Th<sub>2</sub>NPO (space group P3m1) by SevenNet-0 (machine-learned potential) → unit cell volume 96.55 Å³, number of formula units Z 1
Cs<sub>2</sub>In<sub>2</sub>Te<sub>6</sub>O<sub>16</sub> (space group P-1) by DFT-LDA → unit cell volume 441.5 Å³, number of atoms in the cell 26, volume per atom 16.98 Å³
chalcopyrite CuInS2 (space group I-42d) by r2SCAN meta-GGA → unit cell volume 339.4 Å³, number of formula units Z 4
chalcopyrite ZnSiAs<sub>2</sub> by PET-OMat-S (machine-learned potential) → unit cell volume (Z = 4) 355.9 Å³
BSeS (space group P-1) by vdW-DF2 → unit cell volume (6 atoms) 151.1 Å³
Ga2PBi (space group P-4m2) by PET-OMAD-S (machine-learned potential) → unit cell volume (4 atoms) 101.2 Å³, volume per atom 25.30 Å³
Pd<sub>2</sub>La<sub>3</sub>Ge<sub>7</sub> (space group P2/m) by r2SCAN meta-GGA → unit cell volume (12 atoms) 257.0 Å³
Zn<sub>3</sub>Mg<sub>8</sub>Ba<sub>3</sub> (space group Immm) by r2SCAN meta-GGA → unit cell volume 815.4 Å³, number of atoms in the cell 28
zinc blende BeTe by PET-OMat-S (machine-learned potential) → unit cell volume 182.0 Å³, number of formula units Z 4
SnTlCaLi (space group F-43m) by r2SCAN+D3(BJ)-ATM → unit cell volume (16 atoms) 397.8 Å³
Ni<sub>4</sub>HfAsP (space group Cmmm) by PET-OMat-S (machine-learned potential) → unit cell volume (28 atoms) 356.3 Å³
Gd<sub>4</sub>As<sub>3</sub> (space group I-43d) by r2SCAN+rVV10 → unit cell volume (28 atoms) 677.0 Å³